Calculated properties

DyCo2B2 (I4/mmm) was studied in r²SCAN (remark: 4f moments left out), where its magnetic moment equals 0.00 μB/formula unit.
Within r²SCAN, K$_{5}$Tl(CN$_{2}$)$_{3}$ (P1, #1) is found to have a net moment per formula unit of 0.00 μB.
Within r2SCAN+rVV10, PtInGa (F$\bar{4}$3m, #216) is found to have a total spin moment of 0.00 μB/formula unit.
Ca$_{2}$Pb$_{3}$O$_{8}$ (C2/m, #12) was studied in r²SCAN, where its total magnetic moment equals 0.00 μB/formula unit.
Within GGA-PBE, Cu2CdZnO4 (Cm) (remark: another spin order may be lower) is found to have a magnetic moment of 1.67 μB/formula unit.
Within r²SCAN, Hf3VFe8 (R3m) (remark: doubtful) is found to have a magnetic moment of 13.75 μB/formula unit.
Fe$_{2}$Co$_{3}$Ag$_{3}$ (Pmmm, #47) was studied in GGA-PBE (remark: another spin order may be lower), where its total magnetic moment per formula unit equals 10.74 μ_B.
ZrTi3Sn2C2 (P3m1) was studied in r²SCAN, where its net magnetic moment equals 0.00 μB/formula unit.
Within MGGAC, HfVO$_{4}$ (C2/m, #12) is found to have a magnetic moment of 1.00 μB/formula unit.
Within r2SCAN+U+rVV10, Mn$_{2}$PdO$_{6}$ (C2/m, #12) is found to have a magnetic moment of 0.00 μB per formula unit.
Within r²SCAN, K$_{3}$Cu$_{4}$Se$_{4}$ (C2/m, #12) is found to have a total spin moment per formula unit of 0.00 μB.
PaP$_{2}$ (P4/nmm, #129) was studied in r2SCAN+rVV10, where its net magnetic moment equals 0.00 μB/formula unit.
Cs$_{5}$TlSc$_{2}$(BO$_{3}$)$_{4}$ (P1, #1) was studied in r²SCAN, where its total spin moment equals 0.00 μB per formula unit.
Within r²SCAN, Dy$_{2}$O$_{2}$(CO$_{3}$) (Cmcm, #63) (remark: 4f moments left out) is found to have a total magnetic moment per formula unit of 0.00 μ_B.
TaFeNiAl (F$\bar{4}$3m, #216) was studied in revTPSS, where its total magnetic moment per formula unit equals 1.79 μB.
FeRh$_{4}$In$_{5}$ (P4/mmm, #123) was studied in TM (remark: doubtful; another spin order may be lower), where its total magnetic moment per formula unit equals 2.11 μB.
LuYN$_{2}$ (P4/mmm, #123) was studied in r2SCAN+rVV10, where its net magnetic moment equals 0.00 μB/formula unit.
Within HSE, YVGe (P4/nmm, #129) is found to have a total magnetic moment of 0.56 μB per formula unit.
MnNbO$_{3}$ (R$\bar{3}$, #148) was studied in HSE (remark: another spin order may be lower), where its magnetic moment per formula unit equals 4.0 μB.
LaAcO3 (P3m1) was studied in r²SCAN, where its magnetic moment equals 0.00 μB/formula unit.
Within r2SCANh, CsAuO$_{2}$ (Pmma, #51) is found to have a net moment of 0.00 μB/formula unit.
Within r2SCAN+rVV10, CsBa$_{2}$HfS$_{4}$Cl (I4/mcm, #140) is found to have a net magnetic moment of 0.00 μB per formula unit.
MnFe$_{6}$Ga$_{6}$ (Immm, #71) was studied in r²SCAN, where its net magnetic moment equals 17.01 μB/formula unit.
Rb2LiDyBr6 (P4/mmm) was studied in SOGGA11 (remark: another spin order may be lower), where its total magnetic moment per formula unit equals 5.0 μB.